DFT results

* SnSrLi2 (Fm-3m): DFT-r2SCAN unit-cell volume (Z = 4) 368.8 Å³, volume per atom 23.05 Å³
* ZnKP (P-6m2): r2SCAN+D3(BJ)+SOC unit-cell volume (Z = 1) 71.01 Å³
* NiLaSrO4 (P4/mmm): DFT-r2SCAN unit-cell volume 181.4 Å³, number of atoms in the cell 14
* Al3ScO6 (Cm): MACE-MPA-0 (machine-learned potential) unit-cell volume 198.0 Å³, number of formula units Z 2
* B2 ScAg (Pm-3m): DFT-r2SCAN unit-cell volume 39.94 Å³, number of formula units Z 1
* AlIn3As3Sb (Pmm2): DFT-r2SCAN unit-cell volume 227.4 Å³, number of formula units Z 1, volume per atom 28.42 Å³
* Pd4BaGe4 (I4/m): DFT-r2SCAN unit-cell volume (18 atoms) 360.3 Å³
* LaSc2Ga (P4/mmm): DFT-r2SCAN unit-cell volume (4 atoms) 97.60 Å³